First-principles data

DFT-PBEsol gives CaScAuTe3 (P21/m, No. 11) a theoretical electronic gap between occupied and empty levels of 0.000 eV.

DFT-r2SCAN predicts that CaNiGa2 (Cmcm, No. 63) has a minimum nickel–gallium bond distance d_min of 2.44 angstrom and a minimum calcium–nickel bond distance d_min of 2.85 angstrom.

DFT-r2SCAN predicts that BaAg3As2 (C2/m, No. 12) has an elastic stiffness C46 of 4.1 GPa.

r2SCAN+rVV10 with HSE06 band edges predicts that cubic KTaO3(110)/orthorhombic LaCrO3(100) has an E_v(KTaO3) - E_v(LaCrO3) of -0.97 eV and an E_c(KTaO3) - E_c(LaCrO3) of -1.95 eV.